When HSeY [P-6m2] is calculated with r2SCAN+rVV10, the maximum acousto-optical figure of merit n⁶p²/(ρv³) for longitudinal sound waves is 5.60 10⁻¹⁵ s³/kg, the highest value of the Brillouin figure n⁷p²/(ρv) is 537 10⁻⁹ m² s/kg, the mean refractive index change per unit pressure is 5.02 10⁻³ per GPa and the highest photoelastic stress coefficient is 10.71 per TPa.